| crystal | symmetry | theory | RPA–DFT formation energy discrepancy [eV atom⁻¹] |
|---|---|---|---|
| MnP-type rhodium silicide | - | derived from VASP (r2SCAN) and from the RPA on formation and cohesion (on r2SCAN's orbitals) | 0.072 |
| TiW₇ | No. 123 | derived from our DFT code (r2SCAN) and from the RPA on formation and cohesion (on r2SCAN's orbitals) | 0.03 |